DFT results

* SrLaH5 (Cc), element: H, temperature: 600, vacancies: 2: PET-MAD corrected by r2SCAN, by classical dynamics log10 H self-diffusivity (or upper limit) in MD simulations with a DFT-corrected force field at T = 600 K and 2% H-site vacancy concentration -5.10 cm²/s, log H-ion conductivity (or upper bound) at 600 K with 2% H vacancies 0.38 log₁₀ of S/cm, Arrhenius barrier E<sub>act</sub> for H diffusion at a vacancy fraction of 2% on H sites, by MD with a DFT-corrected force field 0.26 eV